Computed values

Compound & Symmetry & lab value & Functional & Result \\
\hline
calcium cadmium oxide CaCd$_2$O$_3$ & P-3m1 & - & r²SCAN & energy above the convex hull 5 meV/atom; cohesive energy 4.04 eV per atom; density ρ 6.55 g/cm³ \\
ScAuGe & F-43m & - & r²SCAN & energy above the convex hull 11 meV/atom; cohesive energy 4.55 eV per atom; density ρ 8.62 g/cm³; formation energy with SOC -0.808 eV per atom \\
potassium tin antimonide K$_5$SnSb$_3$ & P2$_1$/c & - & r2SCAN+rVV10 & energy above the convex hull 0.0 meV/atom; cohesive energy 2.39 eV per atom; density ρ 3.33 g/cm³; formation energy with SOC -0.561 eV per atom \\
cesium potassium scandium antimonide Cs$_2$KScSb$_2$ & Ibam & - & r2SCAN+rVV10 & energy above the convex hull 0.0 meV/atom; cohesive energy 2.87 eV per atom; density ρ 3.89 g/cm³; formation energy with SOC -0.822 eV per atom \\
CaLaNS & R3m & - & r²SCAN & energy above the convex hull 65 meV/atom; cohesive energy 5.37 eV per atom; density ρ 4.50 g/cm³ \\
Pb2ZrTiO6 & R3 & - & r²SCAN & energy above the convex hull 32 meV/atom; cohesive energy 5.92 eV per atom; density ρ 7.93 g/cm³; formation energy with SOC -2.549 eV per atom \\
mercury cadmium selenide HgCd$_4$Se$_5$ & R3m & - & r2SCAN+rVV10 & energy above the convex hull 7 meV/atom; cohesive energy 2.58 eV per atom; density ρ 6.08 g/cm³; formation energy with SOC -0.626 eV per atom \\
calcium scandium tantalum nitride Ca$_3$ScTa$_3$N$_8$ & R-3m & - & r²SCAN & energy above the convex hull 83 meV/atom; cohesive energy 6.28 eV per atom; density ρ 7.10 g/cm³; formation energy with SOC -1.447 eV per atom \\
Ba2AlCr2F11 & P32 & - & r2SCAN+U & energy above the convex hull 31 meV/atom; density ρ 4.55 g/cm³ \\
CrH$_{16}$C$_8$O$_2$Br$_2$ & P-1 & - & r2SCAN+rVV10 & energy above the convex hull 140 meV/atom; cohesive energy 4.19 eV per atom; density ρ 2.24 g/cm³ \\
AgVO$_3$ (silver metavanadate) & Cmcm & AgVO3 (orthorhombic): density = 5200 kg/m³ & r²SCAN & energy above the convex hull 61 meV/atom; cohesive energy 5.01 eV per atom; density ρ 4.14 g/cm³ \\
silver gallium chloride Ag$_5$GaCl$_8$ & I-4 & - & r2SCAN+rVV10 & energy above the convex hull 100 meV/atom; cohesive energy 2.89 eV per atom; density ρ 3.93 g/cm³ \\